Simulation summary

Tl4TiO4 (Pnma) by r2SCAN+rVV10 => density 7.43 g/cm³, cohesive energy 4.44 eV/atom
Sc2Hf2O7 (C2/m) by DFT-r2SCAN => field gradient Vzz (Sc) -3.90 ×10²¹ V/m², field gradient's asymmetry (Sc) 0.69, quadrupole coupling size (Sc) 20.8 MHz, highest NQR line (Sc) 4.23 MHz, field gradient Vzz (Hf) -19.4 ×10²¹ V/m², field gradient's asymmetry (Hf) 0.22
C16H12NiO12(102) surface (P-1), top layer H, then a half layer of H, O, O and CO2 by r2SCAN+rVV10 => outer atoms move out from slab middle (H) -0.19 Å
Ta3Co3C (Fd-3m) by DFT-r2SCAN => magnetisation 0.55 T, spin polarisation at Fermi level 0.0 %
Sc2CF2 (R-3m), two-dimensional (2D) nanosheet, 2 layers by SevenNet-l3i5+D3(BJ) (machine-learned potential) => cleavage energy 0.69 J/m2
K4Nb6O17 (Pna21) by DFT (LDA) => calculated band gap 2.92 eV; vs lab value: band gap = 3.5 eV (layered compound)
ordered In0.5GaAl0.5O3 (C2/c), hole carriers by r2SCAN+SOC => highest power factor over relaxation time (300 K) 18 ×10¹⁰ W/(m K² s), highest power factor over relaxation time (600 K) 29 ×10¹⁰ W/(m K² s), highest power factor over relaxation time (900 K) 31 ×10¹⁰ W/(m K² s)
Zr8N5 (P-4m2) by DFT-r2SCAN => bulk modulus 193 GPa
Si2OS3 (P2/c) by r2SCAN+rVV10 => highest vibration at Γ, without the longitudinal shift 1057 cm⁻¹, strongest Raman line between 120 and 400 cm⁻¹ 134 cm⁻¹, scattering efficiency of the strongest Raman line between 120 and 400 cm⁻¹ 145.3 10⁻⁹ per cm and steradian, share of the strongest Raman line between 120 and 400 cm⁻¹ in the spectrum's area 15 %, scattering efficiency of all the Raman lines between 120 and 400 cm⁻¹, longitudinal ones aside 271.0 10⁻⁹ per cm and steradian
Er7C2NI12 (P-1) by DFT-HSE06 (remark: 4f levels left out) => calculated band gap 1.82 eV
MgPt2 (I41/amd), neutral platinum antisite on the magnesium site, 24-atom cell by DFT-r2SCAN => density of states within about 0.4 eV of the Fermi level 0.516 states/eV per atom
NbWTi2C4 (R3m) by DFT-r2SCAN => calculated band gap 0.00 eV
La8Cu2Al (C2/m) by DFT-r2SCAN => resistivity times mean free path along worst axis 31.2 ×10⁻¹⁶ Ω m²
Nd4PmTm3Se8 (R-3m), Pm/Tm site exchange, charge: 0 by r2SCAN+rVV10 => energy to exchange two nearby atoms -0.05 eV
GaGeS3 (C2/m) by r2SCAN+rVV10 => mean Bader charge (Ga) 0.94 e, mean Bader charge (Ge) 1.39 e, mean Bader charge (S) -0.78 e
BaPt2GaGe (I4mm) by DFT-r2SCAN => volume 22.1 Å³/atom
(C8H14N2)Br2 (P-1) by r2SCAN+rVV10 => mean Bader basin volume (C) 10.0 Å³, mean Bader basin volume (H) 4.9 Å³, mean Bader basin volume (N) 12.7 Å³, mean Bader basin volume (Br) 39.4 Å³
CrV2O6 (P21) by r2SCAN+U => shear modulus 82 GPa, Young's modulus 212 GPa
C8H16CuF6N4O4V (P2/c) by r2SCAN+rVV10 => mean Bader basin volume (F) 15.2 Å³
Li3GaN2 (Ia-3) by DFT-r2SCAN => mean Bader charge (Li) 0.86 e, mean Bader charge (Ga) 1.48 e, mean Bader charge (N) -2.02 e
TiRuPtGa (I-4m2) by DFT-r2SCAN => states at the Fermi level per eV per atom of its element (Ti 3d) 0.37, states at the Fermi level per eV per atom of its element (Ru 4d) 0.29, states at the Fermi level per eV per atom of its element (Pt 5d) 0.13, states at the Fermi level per eV per atom of its element (Ga 4s) 0.017, states at the Fermi level per eV per atom of its element (Ga 4p) 0.14
fergusonite LaNbO4 (C2/c), +2% biaxial strain in the (010) plane by DFT-PBEsol => lowest optical phonon at the zone centre (negative if imaginary) 108.0 cm⁻¹, mean electronic relative permittivity 4.887, long-wavelength refractive index (mean over directions) 2.211; vs lab value: unstrained LaNbO4 (fergusonite, C2/c): refractive index = 2.077 (single crystal, least principal value)
Pm3FeO6 (Cmc21) by r2SCAN+U => volume 14.7 Å³/atom
La2YScP4 (P2/m) by DFT-r2SCAN => elastic constant (C11) 154 GPa, elastic constant (C12) 44.3 GPa, elastic constant (C13) 55.1 GPa, elastic constant (C22) 150 GPa, elastic constant (C23) 55.6 GPa, elastic constant (C33) 138 GPa
Pt4Zn7Ga (P-1) by DFT-r2SCAN => states at Fermi level with spin-orbit coupling 0.26 per eV per atom
Pt5Au (P4/mmm), +1.2% biaxial strain in the (001) plane by EAM (force field) => lowest optical phonon at the zone centre (negative if imaginary) 50.34 cm⁻¹
CsMn2PuCl8 (R-3) by r2SCAN+U => site moments (Mn) 4.27 μB, site moments (Pu) 4.75 μB
HfCo2B2(100) surface (I4/mmm), 5.1 Å film by SevenNet-0 (machine-learned potential) => surface energy 2.65 J/m2
La7MnCl12 (R-3) by r2SCAN+rVV10 shifted to the HSE06 gap => refractive index at 589 nm (across c) 2.16, refractive index at 589 nm (along c) 2.52
LiBaAlBi2 (I-4m2) by r2SCAN+rVV10 => electron mass (in the ab plane) 0.24 m_e, electron mass (along c) 0.78 m_e
MgLiCuGeSTe3 (P1) by LMBJ => calculated band gap 1.02 eV
Ti3C2 MXene (P63/mmc) by r2SCAN+DMFT at 600 K with a fixed double counting, paramagnetic => paramagnet's gap by DMFT 0.0 eV, mass enhancement by DMFT 1.12, electronic heat capacity coefficient γ by DMFT, per formula unit 3.5 mJ/(mol K²), largest instantaneous local moment along one axis by DMFT 1.53 μB, paramagnet's largest lasting local moment along one axis by DMFT 0.07 μB